First-principles data

HSEsol+SOC predicts that ZrIrCu intermetallic in #63 has a unit-cell volume (12 atoms) of 191.5 Å³ and a volume per atom of 15.96 Å³.

HSE06 predicts that ZrAgInSn in Pmmm has a unit-cell volume of 83.85 Å³, a number of atoms in the cell of 4 and a volume per atom of 20.96 Å³.